Calculated properties

We ran r2SCAN on V2Cr4C3P3 [C2/c] and found that its electrons per atom (filled shells, V 3d) is 3.9, its band centre from the Fermi level (filled shells, V 3d) is -3.11 eV, its electrons per atom (filled shells, Cr 3d) is 5.1, its band centre from the Fermi level (filled shells, Cr 3d) is -2.92 eV, its electrons per atom (filled shells, C 2p) is 3.3 and its band centre from the Fermi level (filled shells, C 2p) is -4.60 eV.